DFT results

YPd9In2 (P4/mmm, no. 123) | r²SCAN | bulk modulus K 151 GPa
CeOsGe3 (I4mm) | r²SCAN | shortest Os–Ge distance 2.36 Å | shortest Ce–Ge distance 3.20 Å
Cs3Ba2Mg3I13 (P63/m, no. 176) | diffusion Monte Carlo on cohesion (with LDA's fixed nodes) | DMC cohesive energy 3.04 eV per atom
Ga3O3(PO4) (R3m, no. 160), O monovacancy, on the 9b lattice site at 0.23, 0.77, 0.2 | DD-RSH-CAM (remark: further charges may be stable) | (2+/0) thermodynamic transition level above the valence band edge 4.83 eV | (2+/0) thermodynamic transition level below the conduction band edge 2.60 eV
Mg2CdSe2Te (Cmc21, no. 36), [100] axis strained uniaxially by -3% | GGA-PBEsol (remark: without LO-TO splitting) | maximum zone-center phonon frequency (no LO-TO splitting) 289 cm⁻¹
Ga6ScAlO12 (R-3) | GFN1-xTB (tight binding) | elastic modulus C44 61.37 GPa | highest Γ-point phonon frequency of the simulation cell 604.6 cm⁻¹ | ΔE_mix vs. R-3 Ga3ScO6 and R-3 Ga3AlO6 14.59 meV atom⁻¹ | VRH Poisson's ratio 0.398 | longitudinal wave velocity of the polycrystalline aggregate 5.600 km s⁻¹ | aggregate shear-wave velocity VS 2.304 km s⁻¹
AuO (C2/m) | MACE-MPA-0+D3(BJ) (machine-learned potential) | volume per atom 15.3 Å^3/atom
Ca2CuZn2P3 (P63/mmc, no. 194), Cu monovacancy | r²SCAN with HSE06 band edges | (0/-) thermodynamic transition level above the valence band edge 0.05 eV | (0/-) thermodynamic transition level below the conduction band edge 0.83 eV
CoSc2ZrO6 (P1) | r²SCAN+U (remark: the magnetic order is undecided) | largest site-resolved magnetic moment 2.62 Bohr magnetons | μ0M 0.15 T | energy gain of the FM state over the most stable alternative spin configuration 0.0 meV per magnetic atom
CoNiAs (Amm2, no. 38) | r²SCAN | elastic constant C44 59.9 GPa | elastic constant C55 42.9 GPa | elastic constant C66 56.4 GPa
C30H26Cu3N4O10 (P-1) | r²SCAN+rVV10 | elastic constant C24 1.1 GPa | elastic constant C25 -1.7 GPa | elastic constant C26 -0.3 GPa | elastic constant C34 -2.1 GPa | elastic constant C35 -0.1 GPa | elastic constant C36 -1.6 GPa
LiCaAl3N4 (I41/a, no. 88) | r²SCAN | average electron effective mass 0.73 mₑ
Na2CuP (Cmcm, no. 63) | r²SCAN | rigidity modulus 23.2 GPa | Young's modulus 57.7 GPa | ν 0.25 | density 3.01 g/cm^3 | bulk modulus 37.4 GPa | universal anisotropy index A^U 1.5
Ti4Mo2In3C3 (C2/c, no. 15) | r²SCAN | plasma energy ħω_p 2.48 eV | rms electron group velocity at EF 2.89 ×10⁵ m/s | product of resistivity and mean free path 24.9 ×10⁻¹⁶ Ω m² | lowest free-carrier plasma energy 1.66 eV | maximum plasma energy ħω_p 2.81 eV | resistivity–mean free path product along the best axis 20.1 ×10⁻¹⁶ Ω m²
bismuth(III) selenide (Bi2Se3) (Pnma, no. 62), (100) surface | band alignment (HSE06, as a correction to r²SCAN+rVV10) | HER driving force of conduction-band electrons at pH 7 from HSE06 -0.07 eV | OER driving force of photogenerated holes at pH 7 from HSE06 0.27 eV | HSE06 limiting driving force for water splitting at pH 7 on the most stable surface -0.07 eV
HfZrCu2Ga2 (P-6m2, no. 187), [0001] axis strained uniaxially by +0.5% | r²SCAN | mean transverse normal strain -0.153 %
RbAmW2O8 (C2/c, no. 15) | r²SCAN | E_above_hull 0.0 meV atom⁻¹ | atomisation energy per atom 6.11 eV per atom | density 8.19 g/cm^3 | formation energy per atom including spin-orbit coupling -2.633 eV per atom
K3Zn2F8 (R-3m, no. 166) | HSE06 | largest unsigned sphere-projected magnetic moment among fluorine sites 0.12 Bohr magnetons
InNbTe2 (P-6m2, no. 187) | r²SCAN+rVV10 | formation enthalpy -0.38 eV per atom
VPd3 (Pm-3m, no. 221), under biaxial strain of +0.5% in the (001) plane | PBEsol+DMFT | largest lasting magnetic moment of any d shell in the paramagnetic regime 1.740 Bohr magnetons | largest instantaneous d-shell magnetic moment 2.441 Bohr magnetons | quasiparticle mass enhancement 2.640
Bi3InO6 (Cmc21, no. 36) | r²SCANh | electronic contribution to the dielectric constant 5.37 | frequency of the lowest-lying optic mode at the zone centre -113 cm⁻¹ | highest phonon frequency at Γ with the non-analytical term correction 641 cm⁻¹
NiPdTi2 (Pm, no. 6) | rMS-RPBEl (remark: doubtful: it includes the strain energy of another functional's geometry) | formation enthalpy -0.45 eV per atom
(11-20) wurtzite indium(III) phosphide surface, outermost layer InP, subsurface InP | r²SCAN+rVV10 | surface energy 0.77 J/m^2; vs experiment: InP (F-43m): surface energy = 0.86 J/m² (single crystal, (110) face, indentation bend fracture)
SrTiO3 (I4/m), -2% biaxial strain in the (001) plane | GGA-PBEsol | hole effective mass (harmonic mean over directions) 2.151 mₑ | elastic strain energy 4.338 meV atom⁻¹ | average in-plane stress (tensile positive) -2.474 GPa